Calculated properties

B20 RuGe in P213, No. 198 / r²SCAN / unit cell volume 114.6 Å³ / number of atoms in the cell 8
CsInSe2 in Immm / r2SCAN+rVV10 / cell volume V (16 atoms) 549.9 Å³
ZrVCo2Si2 in Pmn21 / MACE-MPA-0 (machine-learned potential) / unit cell volume (12 atoms) 162.5 Å³
Y6Ge3SeS2 in C2/m, No. 12 / r²SCAN / cell volume V (24 atoms) 578.9 Å³
AgPdGaO4 in Imma, No. 74 / r²SCAN / unit cell volume 332.9 Å³ / number of atoms in the cell 28
Hf2Ga in I4/mmm / PBEsol / unit cell volume 115.9 Å³ / number of atoms in the cell 6
ikunolite (Bi4S3) / PBEsol / cell volume V (hexagonal axes) 574.5 Å³ / number of formula units Z 3
Ga2Al2Sb3As in R3m, No. 160 / PBE / unit cell volume (hexagonal axes, 24 atoms) 683.7 Å³
Y3RhAu in R3, No. 146 / r²SCAN / volume of the conventional unit cell (hexagonal axes, 45 atoms) 1109 Å³
TlUF6 in R-3 / PBEsol / unit-cell volume (hexagonal axes, 24 atoms) 414.4 Å³ / volume per atom 17.27 Å³
C5H4Cl2OS2 in C2/c, No. 15 / SevenNet-0+D3(BJ) (machine-learned potential) / cell volume V (Z = 4) 777.2 Å³
Fe6CoNi3 in Amm2, No. 38 / EAM (force field) / cell volume 228.6 Å³ / number of formula units Z 2 / volume per atom 11.43 Å³